{"compound": "ErRbK2I6", "space_group": "R3, #146", "method": "r2SCAN0", "unit cell volume (hexagonal axes) [Å³]": 1467, "number of atoms in the cell": 30, "volume per atom [Å³]": 48.89}
{"compound": "double perovskite MoZnBa2O6", "method": "PBEsol", "volume of the unit cell (Z = 4) [Å³]": 529.8}
{"compound": "Si2CGe", "space_group": "Cm, #8", "method": "r2SCAN", "cell volume V [Å³]": 128.4, "number of formula units Z": 2}
{"compound": "PbFBr", "space_group": "P21/m, #11", "method": "rVV10", "volume of the unit cell [Å³]": 163.3, "number of formula units Z": 2}